With r2SCAN+rVV10, we obtain for Ba2Ge2Se5 [Pnma] (for T = 300 K) a cutoff frequency for 50% of the phonon heat transport in 100 nm grains of 30 cm^-1 and a cutoff frequency for 90% of the phonon heat transport in 100 nm grains of 73 cm^-1.

With r²SCAN, we obtain for Ba3Sc2MoO9 [P-3m1] (at 300 K) a cutoff frequency for 50% of the phonon heat transport in 100 nm grains of 107 cm^-1 and a cutoff frequency for 90% of the phonon heat transport in 100 nm grains of 318 cm^-1.

Calculations on gillespite-type SrCrSi4O10 (for T = 300 K) with r2SCAN+U yield a cutoff frequency for 90% of the phonon heat transport in 100 nm grains of 536 cm^-1.

Calculations on neodymium heptatantalate [P-6c2] (for T = 300 K) with r²SCAN yield a cutoff frequency for 90% of the phonon heat transport in 100 nm grains of 310 cm^-1.